Calculated properties

formula & space group & theory & remark & unit cell volume (6 atoms) [Å³] & volume per atom [Å³] \\
\hline
Ti2WPt3 & P3m1, no. 156 & r2SCAN & doubtful & 94.19 & 15.70 \\